Calculated properties

URh2Si2 [I4/mmm] was studied in r²SCAN, where its E_above_hull equals 0.0 meV per atom, its crystal binding energy relative to isolated atoms equals 6.11 eV per atom, its density of states at the Fermi level equals 0.57 per eV per atom, its bare electronic specific heat coefficient γ equals 6.70 mJ/(mol K²), its ρ equals 10.11 g/cm³ and its heat of formation with spin-orbit effects included equals -0.984 eV per atom.

tetragonal BaGd2Mn2O7 [P42/mnm] was studied in r2SCAN+U, where its E_above_hull equals 3 meV per atom, its density of states at the Fermi level equals 0.09 per eV per atom, its bare electronic specific heat coefficient γ equals 2.5 mJ/(mol K²) and its ρ equals 7.25 g/cm³.

Within PBEsol+DMFT, Ti4CrN4 [I4/m] is found to have an electronic specific-heat coefficient γ of 14.409 mJ/(mol K²).

Within PBEsol+DMFT, D1a WNi4 (fixed MnNi4 cell) is found to have an electronic specific-heat coefficient γ of 13.825 mJ/(mol K²).

NdNiAl [P-62m] was studied in r²SCAN, where its E_above_hull equals 7 meV per atom, its density of states at the Fermi level equals 0.71 per eV per atom, its bare electronic specific heat coefficient γ equals 5.04 mJ/(mol K²) and its ρ equals 6.61 g/cm³.

Sm3CoSn [Pm-3m] (fixed La3CoSn cell) was studied in PBEsol+DMFT, where its electronic specific-heat coefficient γ equals 10.765 mJ/(mol K²).

Within r²SCAN, Ca2PdRuO6 [C2/m] is found to have an E_above_hull of 65 meV per atom, a crystal binding energy relative to isolated atoms of 5.02 eV per atom, a density of states at the Fermi level of 0.11 per eV per atom, a bare electronic specific heat coefficient γ of 2.7 mJ/(mol K²) and a ρ of 5.48 g/cm³.

Within r²SCAN, Cs2BaOs3O12 [R-3m] is found to have an E_above_hull of 21 meV per atom, a crystal binding energy relative to isolated atoms of 4.98 eV per atom, a density of states at the Fermi level of 0.13 per eV per atom, a bare electronic specific heat coefficient γ of 5.4 mJ/(mol K²), a ρ of 6.85 g/cm³ and a heat of formation with spin-orbit effects included of -1.553 eV per atom.

Within r²SCAN, Co5Pd [Cmmm] is found to have an E_above_hull of 55 meV per atom, a crystal binding energy relative to isolated atoms of 4.57 eV per atom, a density of states at the Fermi level of 0.88 per eV per atom, a bare electronic specific heat coefficient γ of 12.42 mJ/(mol K²) and a ρ of 9.55 g/cm³.

Within r²SCAN, ZrPdAu [I4mm] is found to have an E_above_hull of 0.0 meV per atom, a crystal binding energy relative to isolated atoms of 5.20 eV per atom, a density of states at the Fermi level of 0.38 per eV per atom, a bare electronic specific heat coefficient γ of 2.70 mJ/(mol K²), a ρ of 12.19 g/cm³ and a heat of formation with spin-orbit effects included of -0.813 eV per atom.

Within r2SCAN+U, GdV(PO4)2 [C2] is found to have a C_V at 50 K of 28 J/(mol K), a C_V at 100 K of 78 J/(mol K), a C_V at 200 K of 151 J/(mol K), a C_V at 298 K of 196 J/(mol K), a C_V at 600 K of 259 J/(mol K) and a C_V at 1000 K of 283 J/(mol K).

Ba2Cu2Se3 [P4212] was studied in PET-MAD, harmonic, on a structure that the potential relaxed and DFT didn't, where its upper-to-lower edge frequency ratio of the lowest phonon band gap (machine-learning potential, 1 if no gap) equals 1, its ZPE (MLIP) equals 22.4 meV per atom and its MLIP vibrational entropy S_vib at 298 K equals 299.6 J/(mol K).

Y2CuAuSi2 [P-6m2] was studied in r²SCAN, where its E_above_hull equals 16 meV per atom, its crystal binding energy relative to isolated atoms equals 4.96 eV per atom, its density of states at the Fermi level equals 0.44 per eV per atom, its bare electronic specific heat coefficient γ equals 6.30 mJ/(mol K²), its ρ equals 6.93 g/cm³ and its heat of formation with spin-orbit effects included equals -0.829 eV per atom.

Within r²SCAN, La5Cu4P4O4Cl2 [I4/mmm] is found to have an E_above_hull of 2 meV per atom, a crystal binding energy relative to isolated atoms of 5.48 eV per atom, a density of states at the Fermi level of 0.22 per eV per atom, a bare electronic specific heat coefficient γ of 9.7 mJ/(mol K²) and a ρ of 5.94 g/cm³.

NiRu3Co4 [C222] was studied in PBEsol+DMFT, where its electronic specific-heat coefficient γ equals 63.392 mJ/(mol K²).

Within r²SCAN, Ca2Mg5Ag4 [Fmmm] is found to have an E_above_hull of 97 meV per atom, a crystal binding energy relative to isolated atoms of 2.33 eV per atom, a density of states at the Fermi level of 0.47 per eV per atom, a bare electronic specific heat coefficient γ of 12.2 mJ/(mol K²) and a ρ of 4.07 g/cm³.